Calculated properties

crystal, symmetry, method, theoretical band gap [eV]
RuTaAs, No. 216, HSE06, 1.33